Q: What does r²SCAN give for a (110) slab of rock-salt sodium hydride (top layer NaH, then NaH)?
A: The occupied surface-state energy referenced to the valence band top is 0.34 eV, the unoccupied surface-state depth (E$_{c}$ − E$_{ss}$) is 0.55 eV and the isotropic surface stress f (tensile positive) is 0.1 N/m.

Q: What does r²SCAN+rVV10 give for C$_{10}$H$_{12}$N$_{2}$O$_{5}$ (P2$_{1}$)?
A: The splitting of the top two valence bands is 0.00 eV.

Q: What does r²SCAN + SOC give for Ag2TeS3 (Cc)?
A: The σ/τ (undoped, best-conducting axis, 900 K) is 0.0010 ×10¹⁸ per Ω m s, the second-largest eigenvalue of the σ/τ tensor at zero doping and 900 K is 0.00093 ×10¹⁸ per Ω m s and the undoped σ/τ along the least conducting axis at 900 K is 0.00078 ×10¹⁸ per Ω m s.

Q: What does r²SCAN give for TaCuZn$_{2}$ (P4/mmm)?
A: The mean atomic volume is 14.1 Å^3/atom.

Task: estimate the PET-OMat-S (machine-learned potential) result for TiTa$_{4}$Re$_{5}$ (P4/mmm).
Answer: lowest optical phonon frequency at Γ (imaginary shown as negative) 51.88 cm-1

Task: estimate the r²SCAN result for La$_{2}$CuPtO$_{6}$ (P2$_{1}$/m).
Answer: elastic stiffness constant C$_{46}$ -5.5 GPa

Q: What does r²SCAN give for La4NiSn2 (P21/m)?
A: The tin 5s occupation number per atom is 1.4, the Sn 5s-band center vs. E$_{F}$ (occupied states) is -7.12 eV, the tin 5p occupation number per atom is 3.0 and the Sn 5p-band center vs. E$_{F}$ (occupied states) is -1.72 eV.

Task: estimate the r²SCAN with HSE06 band edges result for an O interstitial (O$_{i}$) in Wadsley–Roth Nb$_{9}$O$_{21}$(PO$_{4}$) (I-4) (under the most favorable growth conditions for the defect) (remark: By its imaginary polar vibration the perfect crystal would distort at 0 K, and these numbers are for the undistorted form).
Answer: defect formation energy of the +2 charge state for E$_{F}$ at the valence band edge 0.05 eV, defect formation energy of the +1 charge state for E$_{F}$ at the valence band edge 0.45 eV, defect formation energy of the 0 charge state for E$_{F}$ at the valence band edge 1.98 eV, defect formation energy of the -1 charge state for E$_{F}$ at the valence band edge 5.02 eV and defect formation energy of the -2 charge state for E$_{F}$ at the valence band edge 6.70 eV